We ran DFT-PBE on HfSnO4 (No. 65) and found that its unit cell volume is 152.0 Å³ and its number of formula units Z is 2. When TaWMo (No. 42) is calculated with DFT (LDA), the unit cell volume is 190.5 Å³ and the number of formula units Z is 4. We ran DFT (LDA) on CdIn2SiAs4 (No. 121) and found that its unit cell volume is 405.8 Å³, its number of atoms in the cell is 16 and its volume per atom is 25.36 Å³. We ran DFT-HSE06 on Mo2Sb3 (No. 167) and found that its unit cell volume (hexagonal axes, 30 atoms) is 669.3 Å³ and its volume per atom is 22.31 Å³. When ZrSe2 (No. 11) is calculated with GFN1-xTB (tight binding) (remark: doubtful: it relaxed to a cell whose proportions differ from the given one's by over 8%), the unit cell volume (Z = 2) is 139.3 Å³. We ran DFT-r2SCAN on Li3Hg2In3Te8 (No. 81) and found that its unit cell volume is 541.4 Å³, its number of formula units Z is 1 and its volume per atom is 33.84 Å³. We ran DFT-PBEsol on LiYMgWN4 (No. 7) and found that its unit cell volume is 213.8 Å³, its number of formula units Z is 2 and its volume per atom is 13.36 Å³. We ran DFT-r2SCAN on KCu2NbS4 (No. 28) and found that its unit cell volume is 406.7 Å³ and its number of atoms in the cell is 16. When antifluorite Rb2Te (Fm-3m) is calculated with PBE+D3(BJ), the unit cell volume (12 atoms) is 602.3 Å³ and the volume per atom is 50.19 Å³. When Ba4AlSi3 (No. 12) is calculated with DFT-r2SCAN, the unit cell volume is 1064 Å³, the number of formula units Z is 4 and the volume per atom is 33.25 Å³. When TlAlPAs (No. 156) is calculated with MACE-MPA-0 (machine-learned potential), the unit cell volume is 102.2 Å³, the number of formula units Z is 1 and the volume per atom is 25.54 Å³. When zinc-blende AlAs (No. 216) is calculated with PBE+D3, the unit cell volume is 181.8 Å³ and the number of formula units Z is 4. We ran PET-MAD-S 1.6 (machine-learned potential) on CdZnSe2 (No. 115) and found that its unit cell volume (4 atoms) is 102.5 Å³ and its volume per atom is 25.62 Å³. When Ga3B2P5 (No. 44) is calculated with HISS, the unit cell volume is 324.4 Å³ and the number of atoms in the cell is 20. When C10H9IN2O (No. 2) is calculated with rVV10, the unit cell volume (Z = 2) is 490.3 Å³ and the volume per atom is 10.66 Å³. When YSi2NbO8 (No. 119) is calculated with DFT-r2SCAN, the unit cell volume is 265.4 Å³ and the number of atoms in the cell is 24. We ran DFT-PBEsol on BeCu2SnSe4 (No. 39) (remark: doubtful: it relaxed to a cell whose proportions differ from the given one's by over 8%) and found that its unit cell volume (32 atoms) is 682.5 Å³ and its volume per atom is 21.33 Å³. We ran MS1 on TaAlCu4 (No. 216) and found that its unit cell volume (24 atoms) is 309.2 Å³. When Co8NiAg (P3m1) is calculated with DFT-PBEsol, the unit cell volume (Z = 1) is 110.5 Å³. We ran DFT (LDA) on RaAuTeF (No. 129) and found that its unit cell volume is 190.1 Å³ and its number of formula units Z is 2. We ran DFT-r2SCAN on TaW3B4 (No. 8) and found that its unit cell volume (32 atoms) is 337.0 Å³. We ran BLYP on FeSi-type RuGe and found that its unit cell volume (Z = 4) is 126.9 Å³. When PbThTe3 (No. 11) is calculated with r²SCAN+rVV10, the unit cell volume is 344.9 Å³ and the number of formula units Z is 2. When Mo2CuBe3 (No. 63) is calculated with DFT-r2SCAN, the unit cell volume (Z = 4) is 261.8 Å³. When Cd3ZnS2Te2 (No. 6) is calculated with DFT-r2SCAN, the unit cell volume (8 atoms) is 228.0 Å³. We ran DFT-r2SCAN on InSnTe2 (R-3m) and found that its unit cell volume (hexagonal axes) is 375.0 Å³ and its number of formula units Z is 3. When MnNi2Zn (No. 139) is calculated with DFT-PBEsol, the unit cell volume (Z = 2) is 91.54 Å³. We ran DFT-r2SCAN on La2PtZn3Ga4 (No. 115) and found that its unit cell volume is 195.0 Å³ and its number of atoms in the cell is 10. When Zn5In2Se8 (No. 119) is calculated with DFT-HSE06, the unit cell volume is 755.1 Å³ and the number of formula units Z is 2. When calcite-type SrCO3 (No. 167) is calculated with PBEsol+D3, the unit cell volume (hexagonal axes) is 421.8 Å³, the number of atoms in the cell is 30 and the volume per atom is 14.06 Å³. When Sr2SnPbSi (No. 6) is calculated with PBEsol+D3, the unit cell volume is 146.9 Å³ and the number of atoms in the cell is 5. When wurtzite AlP is calculated with DFT (LDA), the unit cell volume is 79.90 Å³ and the number of formula units Z is 2.